We ran PBE on zinc blende CdTe (-1.5% biaxial strain in the (001) plane) and found that its strain energy is 1.942 meV atom⁻¹ and its average in-plane stress (σ_xx + σ_yy)/2 (tensile > 0) is -0.581 GPa.

When CaC2-I (+3% uniaxial strain along [110], other dimensions held) is calculated with PBEsol, the strain energy is 3.998 meV atom⁻¹ and the uniaxial normal stress (compression negative) is 2.861 GPa.